formula; symmetry; theory; wire-grid extinction ratio at 193 nm [dB]; wire-grid transmittance at 193 nm [%]
L12 Ni3Pt; Pm-3m; Meep, on r2SCAN; 15.2; 25
Sr4Tl2N; I41/amd, No. 141; Meep, on r2SCAN; 2.8; 16
ZrNF; P21/c; Meep, on r2SCAN with the gap of HSE06; 28.1; 28
BaSrDySbO6; F-43m, No. 216; Meep, on r2SCAN with the gap of HSE06; 3.0; 79
Gd5S7; C2/m, No. 12; Meep, on r2SCAN+rVV10; 30.0; 27